1. cubic NbTc2W [Fm-3m]: r²SCAN magnetic moment per formula unit 0.00 μB
2. monoclinic Ba4Ir2O12Pt [C2/m]: r²SCAN (remark: the magnetic order is undecided) magnetic moment per formula unit 0.00 μB
3. orthorhombic CaLa2S4 [Pbam]: r²SCAN magnetic moment per formula unit 0.00 μB
4. rhombohedral CaFe4HgO8 [R3m]: PBE+U (remark: another spin order may be lower) magnetic moment per formula unit 10.00 μB
5. monoclinic BrClFe [P2/m]: r2SCAN+rVV10 magnetic moment per formula unit 0.00 μB
6. tetragonal PdTi5Zn2 [I4/mmm]: r²SCAN magnetic moment per formula unit 0.00 μB
7. Ti3Cr8Al [R3m]: r²SCAN magnetic moment per formula unit 0.00 μB
8. monoclinic Al2CuPdTi2 [C2/m]: r²SCAN (remark: another spin order may be lower) magnetic moment per formula unit 2.61 μB
9. LaNi2P2 [P4/nmm]: r²SCAN magnetic moment per formula unit 0.00 μB
10. cubic NiRuTa2 [Fm-3m]: r²SCAN magnetic moment per formula unit 0.00 μB
11. Ba2LuRuO6 [P4/mmm]: HSE (remark: another spin order may be lower) magnetic moment per formula unit 2.88 μB
12. K2CdTe2 [Ibam]: GGA-PBE magnetic moment per formula unit 0.00 μB
13. tetragonal CFe2 [I4/mcm]: HSE (remark: another spin order may be lower) magnetic moment per formula unit 5.85 μB
14. rhombohedral Bi3InSe6 [R3m]: rev-vdW-DF2 magnetic moment per formula unit 0.00 μB
15. hexagonal C8Cs3 [P-6m2]: r2SCAN+rVV10 magnetic moment per formula unit 0.00 μB
16. monoclinic Bi3O12RuSr2 [C2]: r²SCAN magnetic moment per formula unit 0.00 μB
17. rhombohedral Br6NiPt [R-3]: LAK (remark: not the ground state) magnetic moment per formula unit 2.07 μB
18. tetragonal Cl9PTe [P4/n]: r2SCAN+D4 magnetic moment per formula unit 0.00 μB
19. orthorhombic CoSn4Y2 [Amm2]: r²SCAN magnetic moment per formula unit 0.00 μB
20. CrB [Cmcm]: optB86b-vdW magnetic moment per formula unit 0.00 μB
21. triclinic CrMn2S6Sb [P-1]: r2SCAN+rVV10 magnetic moment per formula unit 0.00 μB
22. monoclinic Fe3NiSb4 [P2/m]: rSCAN (remark: other calculations of this phase find no net moment) magnetic moment per formula unit 5.87 μB
23. Rb2ScTe3O12 [R-3m]: r²SCAN magnetic moment per formula unit 1.00 μB
24. monoclinic O8Sr3Ta2 [C2/c]: HSE magnetic moment per formula unit 0.00 μB